DFT results

[r2SCAN+U] CrV(PO4)2 in P1: shear modulus = 63.8 GPa, Young's modulus = 169 GPa, Poisson's ratio ν = 0.33, density = 3.47 g/cm3, bulk modulus (K) = 161 GPa, universal anisotropy = 0.12